compound  space group  theory  result
orthorhombic Nb₃LiO₆  #71  r2SCAN+D4  volume of the unit cell (Z = 4) 467.2 Å³; volume per atom 11.68 Å³
orthorhombic SnZnAsSb  #24  GGA-PBEsol  cell volume V (16 atoms) 446.9 Å³
antifluorite potassium telluride  -  GGA-PBEsol  unit cell volume (Z = 4) 531.3 Å³
rhombohedral V₂HfC₂  #166  AM05  volume of the conventional unit cell (hexagonal axes) 170.9 Å³; number of atoms in the cell 15
rhombohedral CuPdSi₂Ge₂  #160  GGA-PBE  cell volume V (hexagonal axes) 304.9 Å³; number of formula units Z 3
cubic PTO  -  SevenNet-0 (machine-learned potential)  volume of the unit cell (Z = 1) 62.66 Å³; volume per atom 12.53 Å³
orthorhombic AlGa₅P₄As₂  #25  N12  volume of the conventional unit cell (12 atoms) 247.8 Å³; volume per atom 20.65 Å³
C10H8Br2Fe  P21  r2SCAN+D3(BJ)  unit-cell volume (Z = 2) 480.5 Å³